DFT results

orthorhombic Ga5As3Te3 (space group Pmm2) by r²SCAN+rVV10 => rigidity modulus 33 GPa, Young's modulus (Y) 82 GPa
MgIn2Se4 (space group P-1) by r²SCAN+rVV10 => conduction-band effective mass 5° off the ac-plane normal 0.16 mₑ, me* perpendicular to that axis 0.17 mₑ
orthorhombic MnUO4 (space group Imma) by r²SCAN+U and HSE06 => static dielectric constant ε0 15.9
rhombohedral SrZr4(AsO4)6 (space group R-3), holes by HSE06+SOC (remark: The holes are so heavy that they may hop rather than move in bands, which the calculation assumes) => thermoelectric power at 600 K and a carrier density of 1e+18 cm⁻³ 816 uV/K, thermoelectric power at 600 K and a carrier density of 1e+19 cm⁻³ 618 uV/K, thermoelectric power at 600 K and a carrier density of 1e+20 cm⁻³ 419 uV/K, thermoelectric power at 600 K and a carrier density of 1e+21 cm⁻³ 219 uV/K
tetragonal MgZr2In (space group P4/mmm), point defect Sn_{In}, 1 in 8 by GAM (remark: doubtful: it includes the strain energy of another functional's geometry) => substitutional energy -0.54 eV
hexagonal Sb2Te (space group P-3m1) by r²SCAN+rVV10 => root-mean-square displacement of antimony along the c axis at 298 K 0.138 angstrom, root mean square atomic displacement (Sb, ⊥ c, 298 K) 0.106 angstrom, root-mean-square displacement of tellurium along the c axis at 298 K 0.117 angstrom, root mean square atomic displacement (Te, ⊥ c, 298 K) 0.099 angstrom
monoclinic Y4BiAs2Se (space group P2/m), neutral point defect v_{Y} (next to 3 As, 2 Bi and 1 Se), 32-atom cell by r²SCAN+D3(BJ)-ATM => near-Fermi-level density of states (DOS, window half-width ≈ 0.4 eV) 0.179 states/eV per atom
monoclinic TaV2Rh3Ni6 (space group C2/m), +3% biaxial strain in the (100) plane by r²SCAN+SOC => near-Fermi-level density of states (DOS, window half-width ≈ 0.4 eV) 0.920 states/eV per atom
trigonal LiRhS2 (space group P-3m1) by LDA => E_form -0.98 eV per atom
Sr2SnO2Se2 (space group C2/m), at 600 K by r²SCAN => phonon frequency below which 50% of the heat is carried 52 cm-1, phonon frequency below which 90% of the heat is carried 353 cm-1
trigonal RhPtBi2 (space group P-3m1) by r²SCAN => ε″ (interband, 0.5 eV) 46, ε″ (interband, 0.75 eV) 54, ε″ (interband, 1 eV) 51, ε″ (interband, 1.25 eV) 41, ε″ (interband, 1.5 eV) 27, ε″ (interband, 2 eV) 17
monoclinic KAcCu2H6 (space group C2/c) by r²SCAN => average electron effective mass 0.61 mₑ
trigonal CsTlSiF6 (space group P312) by r²SCAN => ab-plane effective electron mass 2.4 mₑ, me* along c 0.54 mₑ
orthorhombic SrAg5Ga2 (space group Immm) by r²SCAN => width of the hyperbolic region 0.00 eV, interband ε2 averaged over 800–2500 nm 37
monoclinic Ca2InTaO6 (space group C2/m) by r²SCAN => number of electrons in occupied 5s states per In atom 0.5, occupied In 5s band center relative to the valence band maximum -5.17 eV, number of electrons in occupied 5p states per In atom 0.7, occupied In 5p band center relative to the valence band maximum -3.21 eV, number of electrons in occupied 5d states per Ta atom 2.4, occupied Ta 5d band center relative to the valence band maximum -3.29 eV
Sr4Se3S (space group R-3m), Se vacancy, site 6c at 0 0 0.25 by r²SCAN+rVV10 with HSE06 band edges (remark: further charges may be stable) => number of singly occupied orbitals in the +2 charge state 0.00, number of singly occupied orbitals in the +1 charge state 1, number of singly occupied orbitals in the 0 charge state 0.00